| Compound | Symmetry | Case | Theory | Remark | Result |
|---|---|---|---|---|---|
| Fe4Pt | #87 | substitutional Ga impurity at the Pt site, site fraction 1/5 | HSEsol | - | average DOS within approximately ±0.4 eV of the Fermi level 0.312 states/eV per atom; spin polarisation near the Fermi level -31.49 %; total spin magnetic moment of the cell 61.19 μB; maximum local spin moment 3.162 μB |
| MnCu2Zn | Fm-3m | - | r2SCAN | - | L* 83; CIELAB a* 6; colour coordinate b* 30; colour coordinate C* (CIELAB) 30 |
| InAl3As3P | Pm | - | PBEsol | - | wavenumber of the lowest-lying optical phonon at the Brillouin zone centre (negative if imaginary) 45.63 cm^-1 |
| Rh(001) bonded to Al2O3(01−12) (corundum type) | - | - | r2SCAN+rVV10 with HSE06 band edges | - | n-type Schottky barrier 4.47 eV |
| Be4OsSi | #216 | - | r2SCAN | - | ε1 at 633 nm 22; optical dielectric constant (imaginary part, 633 nm) 14 |
| La3Rh4Ga2Si2 | Immm | - | r2SCAN | - | enthalpy of formation -1.00 eV/atom |
| Co2Ga2Mn2NiPt | #115 | - | r2SCAN | - | bulk modulus K 179 GPa |
| barium hydroxide bromide | #62 | H interstitial, optimal growth conditions for forming the defect | r2SCAN with HSE06 band edges | - | energy of defect formation with the Fermi level at the gap centre 0.67 eV |
| ordered Mg0.25Hg0.5Zn0.25Se | #121 | - | HSE12s | - | computed band-gap energy 1.33 eV |
| α-rubidium azide | - | p-type conduction | r2SCAN+SOC | - | S (600 K, doping 1e+18 cm⁻³) 755 uV/K; S (600 K, doping 1e+19 cm⁻³) 557 uV/K; S (600 K, doping 1e+20 cm⁻³) 360 uV/K; S (600 K, doping 1e+21 cm⁻³) 177 uV/K |
| Ge2HfRh3 | #194 | neutral vacancy on the Rh sublattice (14-fold site), 36-atom supercell | PBEsol | - | average DOS within approximately ±0.4 eV of the Fermi level 0.413 states/eV per atom |
| Ba2RhPd3As4 | P-4m2 | - | r2SCAN | - | interband ε2 at 0.5 eV 36; interband ε2 at 0.75 eV 29; interband ε2 at 1 eV 25; interband ε2 at 1.25 eV 25; interband ε2 at 1.5 eV 15; interband ε2 at 2 eV 8.2 |
| Ag2Lu2O5Se2Sr3 | #139 | - | r2SCAN+D3(BJ) | - | me* 0.33 m_e |
| Ge(TeO3)2 | P21/c | O vacancy, site 4e at 0.19 0.09 0.24 | r2SCAN with HSE06 band edges | further charges may be stable | full width at half maximum of the emission band at 300 K for electron capture at charge +1 0.60 eV |
| In5Pd6Sn | #65 | - | r2SCAN | - | interband ε2 at 3 eV 8.8; interband ε2 at 5 eV 7.5 |
| Co22B6Sb | Fm-3m | - | r2SCAN | - | total spin moment M_spin with spin–orbit coupling (SOC) 33.10 μB per formula unit |
| FeIrSi2Y | #119 | (001) plane strained biaxially by -1% | PBEsol+DMFT | - | max. long-lived d moment (PM state) 0.258 μB; largest instantaneous d-electron local moment 1.690 μB; quasiparticle mass renormalization 1.244 |
| Ag2Cs2Te4Zr | #21 | (010) surface plane | the study of adsorption in HSE06+D4 (starting from r2SCAN+rVV10's structures) | - | adsorption energy of hydrogen from HSE06 with the D4 dispersion correction 1.35 eV |
| B2CMoTa2 | #6 | - | MACE-MPA-0 (machine-learned potential) | - | enthalpy of formation -0.26 eV/atom |
| CaF6In | #225 | - | r2SCAN | - | total magnetic moment per atom 0.12 μB per atom |
| Ga5Zr3 | #63 | - | r2SCAN | - | critical temperature Tc (Coulomb pseudopotential μ* = 0.10) 0.16 K; critical temperature Tc (Coulomb pseudopotential μ* = 0.16) 0.00 K |
| MgZr3N | Pmmm | -2.4% uniaxial strain along [100] | PBEsol | - | atomic volume 18.3 A^3/atom |
| AuPrZn | #62 | - | r2SCAN+rVV10 | - | degree of elongation of the equilibrium particle shape 1.06; particle flatness (Wulff model) 1.18; dominant facet family's share of the equilibrium crystal shape (ECS) area 31 %; Wulff-averaged surface energy 1.25 J m-2; formation energy E_f of 5 nm NPs -0.478 eV/atom; sphericity Ψ of the equilibrium particle shape 0.94 |
| RaTiGe3O9 | P-6c2 | - | r2SCAN | - | per-atom electron population of the occupied Ti(3d) states 1.9; normalized first moment of the occupied Ti 3d projected density of states about the VBM -2.97 eV; per-atom electron population of the occupied Ge(4s) states 0.5; normalized first moment of the occupied Ge 4s projected density of states about the VBM -7.17 eV; per-atom electron population of the occupied Ge(4p) states 1.0; normalized first moment of the occupied Ge 4p projected density of states about the VBM -4.02 eV |
| Rb8Sr6Lu6SnTe7O42 | P-1 | - | r2SCAN | - | total magnetic moment per atom 0.00 μB per atom |
| glassy In17As26Se57 (at.%) | - | - | r2SCAN+rVV10 | a learned potential made the glass | density 4.97 g/cm3 |
| Ho2Na3NdSe6 | #12 | - | HSE06 | 4f levels left out | computed smallest direct gap 3.07 eV |
| BaZn2 | #15 | - | r2SCAN | - | resistivity–mean free path product along the worst axis 26.3 ×10⁻¹⁶ Ω m² |
| CHfNTi | #160 | - | r2SCAN+DMFT at 600 K with no U on the anions, paramagnetic, from the conductivity under 0.5 eV | - | plasma energy from the DMFT conductivity integrated up to 0.5 eV 6.00 eV |
| Ag4BaMg6 | #187 | - | r2SCAN | - | bulk modulus K 47 GPa |
| Sr2NiNpS5 | Cmc21 | - | r2SCAN shifted to the HSE06 gap | - | refractive index at 589 nm for light polarized along a 2.86; refractive index nb at 589 nm 2.67; real part of the refractive index for E ∥ c at 589 nm 2.53 |
| GaAl3N4 | Cm | - | r2SCAN | - | rate of change of band-gap energy with temperature at 300 K -0.47 meV/K; band gap ZPR -395 meV; ΔEg at 300 K relative to the static-lattice gap -465 meV; thermal shift of the energy gap on going from 0 to 300 K -70 meV; average electronic dielectric constant 4.50 |